Calculated properties

Within PET-OMat-S (machine-learned potential), Cd2ZnSeTe2 [I-4m2, #119] is found to have a lowest q = 0 optical phonon frequency ν_opt (minus sign if imaginary) of 39.34 cm⁻¹, a lattice thermal conductivity at 300 K, averaged over x, y and z of 5.425 W/(m·K), a lattice thermal conductivity perpendicular to the c axis at 300 K of 5.862 W/(m·K) and a mean phonon thermal conductivity κph at 300 K, excluding phonon-isotope scattering of 5.541 W/(m·K).

HfTiV2Si4 [Pm] was studied in PET-OMat-S (machine-learned potential), where its lowest q = 0 optical phonon frequency ν_opt (minus sign if imaginary) equals 142.7 cm⁻¹.

rock-salt CaS (+1.6% biaxial strain parallel to (111)) was studied in DFT-PBEsol, where its lowest q = 0 optical phonon frequency ν_opt (minus sign if imaginary) equals 218.9 cm⁻¹, its lattice thermal conductivity at 300 K, averaged over x, y and z equals 22.73 W/(m·K), its lattice thermal conductivity perpendicular to the c axis at 300 K equals 22.58 W/(m·K), its κL,c(300 K) equals 23.02 W/(m·K) and its mean phonon thermal conductivity κph at 300 K, excluding phonon-isotope scattering equals 24.32 W/(m·K).

Within PET-OMAD-S (machine-learned potential), HfGeN2 [P-6m2, #187] is found to have a lowest q = 0 optical phonon frequency ν_opt (minus sign if imaginary) of -132.5 cm⁻¹.

WMoN [R3m, #160] was studied in DFT-PBEsol, where its lowest q = 0 optical phonon frequency ν_opt (minus sign if imaginary) equals 121.8 cm⁻¹, its phonon-limited basal-plane resistivity at 300 K equals 28.27 μΩ-cm, its c-axis electron-phonon resistivity at 300 K equals 42.25 μΩ-cm, its electron-phonon coupling strength λ equals 0.650 and its electron MFP at 300 K equals 3.606 nm.

Within DFT-PBEsol, ordered Ga0.5Al0.5N [P3m1, #156] is found to have a lowest q = 0 optical phonon frequency ν_opt (minus sign if imaginary) of 181.0 cm⁻¹, a lattice thermal conductivity at 300 K, averaged over x, y and z of 169.6 W/(m·K), a lattice thermal conductivity perpendicular to the c axis at 300 K of 195.0 W/(m·K), a κL,c(300 K) of 118.7 W/(m·K) and a mean phonon thermal conductivity κph at 300 K, excluding phonon-isotope scattering of 182.3 W/(m·K).

Within DFT-PBEsol, Be [P63/mmc, #194] is found to have a lowest q = 0 optical phonon frequency ν_opt (minus sign if imaginary) of 471.8 cm⁻¹, a phonon-limited basal-plane resistivity at 300 K of 3.201 μΩ-cm, a c-axis electron-phonon resistivity at 300 K of 4.203 μΩ-cm and an electron MFP at 300 K of 60.89 nm. In the lab, it shows a resistivity of 3.12 μΩ cm (hexagonal, single crystal, in the basal plane, 273 K) and a resistivity of 3.57 μΩ cm (along c, 298 K).

antifluorite Mg2Sn [Fm-3m] (+3% biaxial strain in the (001) plane, other dimensions held) was studied in DFT-r2SCAN, where its lowest q = 0 optical phonon frequency ν_opt (minus sign if imaginary) equals 172.4 cm⁻¹.